Simulation summary

Formula; Theory; Remark; Result
CdZnTe2(112) [zincblende (110)]/CuAlTe2(110) heterointerface; r2SCAN+rVV10 with dielectric-dependent hybrid r2SCAN band edges; not checked against measurements; "valence-band edge of CdZnTe2 above that of CuAlTe2 -0.31 eV; conduction-band edge of CdZnTe2 above that of CuAlTe2 -0.74 eV"
monoclinic ZrO2(11-1)/TaON(11-1) heterointerface; r2SCAN+rVV10 with HSE06 band edges; -; "valence-band edge of ZrO2 above that of TaON -1.18 eV; conduction-band edge of ZrO2 above that of TaON 0.945 eV"
Ba3As2O8(01-12)/ZnF2(100) heterointerface; r2SCAN+rVV10 with HSE06 band edges; -; "valence-band edge of Ba3As2O8 above that of ZnF2 2.02 eV; conduction-band edge of Ba3As2O8 above that of ZnF2 2.13 eV"
AgAlS2(101)/CuAlSe2(101) heterointerface; r2SCAN+rVV10 with dielectric-dependent hybrid r2SCAN band edges; not checked against measurements; "valence-band edge of AgAlS2 above that of CuAlSe2 -1.27 eV; conduction-band edge of AgAlS2 above that of CuAlSe2 -0.03 eV"
F-43m CuI(110) on P21/m ZrSe3(001); r2SCAN+rVV10 with HSE06 band edges; -; "valence-band edge of CuI above that of ZrSe3 0.68 eV; conduction-band edge of CuI above that of ZrSe3 2.29 eV"
InGaP2(112) [zincblende (110)]/Bi2GeO5(110) heterointerface; r2SCAN+rVV10 with HSE06 band edges; -; valence-band edge of InGaP2 above that of Bi2GeO5 2.19 eV
BiFeO3(11-20)/PrAlO3(10-14) heterointerface; r2SCAN+rVV10 with HSE06 band edges; 4f levels left out; "valence-band edge of BiFeO3 above that of PrAlO3 0.602 eV; conduction-band edge of BiFeO3 above that of PrAlO3 -1.46 eV"
KAuO2(001)/RuAl2(111) heterointerface; r2SCAN+rVV10 with HSE06 band edges; -; "valence-band edge of KAuO2 above that of RuAl2 -1.19 eV; conduction-band edge of KAuO2 above that of RuAl2 1.12 eV"
Fm-3m RbF(100) on Pm-3m BaSnO3(100); r2SCAN+rVV10 with HSE06 band edges; -; "valence-band edge of RbF above that of BaSnO3 -2.70 eV; conduction-band edge of RbF above that of BaSnO3 2.46 eV"
Nd2O2Se(01-11)/LaCuOSe(101) heterointerface; r2SCAN+rVV10 with HSE06 band edges; 4f levels left out; "valence-band edge of Nd2O2Se above that of LaCuOSe -0.55 eV; conduction-band edge of Nd2O2Se above that of LaCuOSe -0.19 eV"
I-42d CuInSe2(110) on P-4m2 AlGaAs2(100) [zincblende (110)]; hybrid DFT (HSE06); not checked against measurements; "valence-band edge of CuInSe2 above that of AlGaAs2 -0.09 eV; conduction-band edge of CuInSe2 above that of AlGaAs2 -1.12 eV"
Pm-3m KMnF3(111) on P63/mmc MoTe2(0001); r2SCAN+rVV10 with HSE06 band edges; -; "valence-band edge of KMnF3 above that of MoTe2 -1.27 eV; conduction-band edge of KMnF3 above that of MoTe2 2.60 eV"
C-type Pr2O3(110)/K2SiF6(110) heterointerface; r2SCAN+rVV10 with HSE06 band edges; 4f levels left out; "valence-band edge of Pr2O3 above that of K2SiF6 4.22 eV; conduction-band edge of Pr2O3 above that of K2SiF6 -0.94 eV"
CuAlSe2(101)/CuInS2(101) heterointerface; r2SCAN+rVV10 with HSE06 band edges; not checked against measurements; "valence-band edge of CuAlSe2 above that of CuInS2 -0.05 eV; conduction-band edge of CuAlSe2 above that of CuInS2 1.07 eV"
CdSiAs2(110)/AlGaAs2(112) [zincblende (110)] heterointerface, coincidence cell 3; r2SCAN+rVV10 with HSE06 band edges; not checked against measurements; "valence-band edge of CdSiAs2 above that of AlGaAs2 0.07 eV; conduction-band edge of CdSiAs2 above that of AlGaAs2 -0.22 eV"
BiAlO3(11-20)/SiC(110) [F-43m] heterointerface; r2SCAN+rVV10 with HSE06 band edges; -; valence-band edge of BiAlO3 above that of SiC -1.90 eV
AlSb(110)/AgGaTe2(110) heterointerface, coincidence cell 3; r2SCAN+rVV10 with dielectric-dependent hybrid r2SCAN band edges; this method missed its lab check; "valence-band edge of AlSb above that of AgGaTe2 0.14 eV; conduction-band edge of AlSb above that of AgGaTe2 0.66 eV"
La4Ti3O12(10-14)/TiO2(112) [I41/amd] heterointerface; r2SCAN+rVV10 with HSE06 band edges; -; "valence-band edge of La4Ti3O12 above that of TiO2 0.0599 eV; conduction-band edge of La4Ti3O12 above that of TiO2 0.963 eV"
Pnma YCuS2(100) on Pm-3m SrTiO3(100); r2SCAN+rVV10 with HSE06 band edges; -; "valence-band edge of YCuS2 above that of SrTiO3 2.69 eV; conduction-band edge of YCuS2 above that of SrTiO3 2.01 eV"
Zr2N2S(0001)/SiO2(101) [P41212] heterointerface; r2SCAN+rVV10 with HSE06 band edges; -; "valence-band edge of Zr2N2S above that of SiO2 3.01 eV; conduction-band edge of Zr2N2S above that of SiO2 -3.11 eV"
I-42d AgAlS2(110) on R-3m BaGeF6(11-20); r2SCAN+rVV10 with HSE06 band edges; -; "valence-band edge of AgAlS2 above that of BaGeF6 5.02 eV; conduction-band edge of AgAlS2 above that of BaGeF6 -0.34 eV"
KBr(100)/Ca4Bi2O(001) heterointerface, coincidence cell 2; r2SCAN+rVV10 with HSE06 band edges; -; "valence-band edge of KBr above that of Ca4Bi2O -4.70 eV; conduction-band edge of KBr above that of Ca4Bi2O -0.105 eV"
cubic C(100)/Ag3PSe4(110) heterointerface; r2SCAN+rVV10 with HSE06 band edges; -; "valence-band edge of C above that of Ag3PSe4 -0.838 eV; conduction-band edge of C above that of Ag3PSe4 3.14 eV"
NaMgF3(010)/hexagonal GaN(11-20) heterointerface; r2SCAN+rVV10 with HSE06 band edges; -; "valence-band edge of NaMgF3 above that of GaN -4.24 eV; conduction-band edge of NaMgF3 above that of GaN 2.16 eV"